Ag2CdMnBr6 (R3) by r2SCAN+U+rVV10 → energy separation to the next valence band of the same spin 0.00 eV
TcCl2F5 (P-1) by r2SCAN+rVV10 → energy separation to the next valence band of the same spin 0.02 eV